compound; symmetry; case; functional; remark; result
Fe₂Na₃O₆Pd; C2/m; -; r²SCAN+U; -; volume 10.9 A^3/atom
AgNa₂O₄Pt; P2/m; -; r²SCAN; -; "n-type DOS effective mass 9.6 m0; conduction-band effective DOS at 300 K 7.4e+20 cm^-3; energy separation to the next conduction band of the same spin 0.00 eV; hole effective mass 1.8 m0; hole DOS mass mdh 3.8 m0; effective DOS Nv (T = 300 K) 1.8e+20 cm^-3"
CuS₄SbSn; Imma; -; r²SCAN; -; "Cu 3d orbital occupancy per atom 9.7; centre of gravity of the occupied Cu 3d states with respect to the Fermi energy -2.24 eV; Sn 5s orbital occupancy per atom 1.3; centre of gravity of the occupied Sn 5s states with respect to the Fermi energy -8.55 eV; Sn 5p orbital occupancy per atom 1.9; Sb 5s orbital occupancy per atom 1.9"
Al₈Mg₃Sr; P3m1; -; r²SCAN; -; "main component Vzz of the EFG tensor at Sr -0.50 ×10²¹ V/m²; EFG asymmetry parameter η at the Sr site 0.00; absolute value of the nuclear quadrupole coupling constant of strontium 3.68 MHz; highest-frequency Sr NQR line 0.614 MHz"
Bi2SbTe; R-3m; -; r²SCAN+rVV10; -; "Bi 6s orbital occupancy per atom 1.9; centre of gravity of the occupied Bi 6s states with respect to the Fermi energy -11.20 eV; Bi 6p orbital occupancy per atom 2.9; centre of gravity of the occupied Bi 6p states with respect to the Fermi energy -3.37 eV; Sb 5s orbital occupancy per atom 1.7; centre of gravity of the occupied Sb 5s states with respect to the Fermi energy -9.38 eV"
F₂Ge₂O; C2/m; -; r²SCAN+rVV10; "has imaginary modes; without LO-TO splitting"; top zone-centre optical mode 691 cm^-1
AsBaRh₂; R3̄m; same cell size and shape as BaRh₂Sb; r²SCAN; -; lowest ω_opt(Γ) (< 0 if imaginary) 40.54 cm^-1
CuAlCl4; P-42c; Ni on Cu's site, in the growth that favours it most; r²SCAN with HSE06 band edges; -; "defect formation energy at the valence band maximum (q = +1) 0.16 eV; defect formation energy at the valence band maximum (q = 0) 1.44 eV; defect formation energy at the valence band maximum (q = -1) 4.82 eV"
GaInO₄Zn; P2/m; pair made of a Si-for-Ga substitution and an In vacancy defect, atomically ordered alloy; r²SCAN; Si_Ga–v_In can rearrange into a lower defect; transition level ε(-/2-) measured from the VBM 0.45 eV
WTeSe; P-3m1; -; Boltzmann equation in r²SCAN+D4; -; "wave-like tunneling fraction of the lattice thermal conductivity at 300 K from the Boltzmann transport equation with r2SCAN 0.00 %; isotropic average of the lattice thermal conductivity tensor at 300 K (Boltzmann transport, r2SCAN meta-GGA) 22.58 W/(m·K); mean relative phonon linewidth at 300 K (dispersion-corrected r2SCAN) 0.3 %; κ_lat along the lowest-conductivity axis (T = 300 K, r2SCAN+rVV10) 1.80 W/(m·K); κL anisotropy (max/min) at 300 K from the r²SCAN phonon BTE 18.34"
BiCa₂F₂SbSe₄; Imma; -; SevenNet-l3i5+D3(BJ) (machine-learned potential); -; "speed of sound (shear waves, polycrystal) 1.857 km s⁻¹; Debye temperature from elastic constants 219.3 K"
AuGdMg₂; I4/mmm; -; PBEsol+U; -; volume 20.4 A^3/atom
Co₈Ni₃; C2/m; -; r²SCAN; metallic, and in good metals electrons carry most of the heat; "bulk-to-shear modulus ratio 2.22; longitudinal wave velocity 6.20 km s⁻¹; transverse acoustic velocity 3.29 km s⁻¹; average sound velocity 3.67 km s⁻¹; ΘD 497 K; minimum lattice thermal conductivity 1.5 W/(m·K)"
F₂₄Fe₃Pb₈; P1̄; -; r²SCAN+U; -; "pressure coefficient of the band gap dE_g/dP -17.7 meV/GPa; theoretical derivative of the band gap with respect to ln V 0.87 eV; fractional change in magnetic moment per fractional change in volume 0.03; B 48.8 GPa"
Ca₃Na₂O₉Ta₂; R32; -; HSE; -; "theoretical smallest direct gap 5.37 eV; theoretical band gap with SOC 5.24 eV; theoretical Eg^dir (with SOC) 5.37 eV"
HfO₃Rb₂; Cmcm; -; r²SCAN; -; "main component Vzz of the EFG tensor at Rb -3.22 ×10²¹ V/m²; EFG asymmetry parameter η at the Rb site 0.77; absolute value of the nuclear quadrupole coupling constant of rubidium 10.4 MHz; highest-frequency Rb NQR line 5.69 MHz; main component Vzz of the EFG tensor at Hf 13.5 ×10²¹ V/m²; EFG asymmetry parameter η at the Hf site 0.95"